DFT results

With r²SCAN, we obtain for TiPtIn (P6_3/mmc) a unit cell volume of 104.3 Å³ and a number of formula units Z of 2.